Computed values

| Compound | Symmetry | Functional | Result |
|---|---|---|---|
| CaMgGaSiAs | P3m1 | r²SCAN | unit cell volume 110.5 Å³; number of formula units Z 1; volume per atom 22.09 Å³ |
| Cs2TcBr6 | Fm-3m | MACE-MPA-0 (machine-learned potential) | conventional cell volume 1351 Å³; number of formula units Z 4 |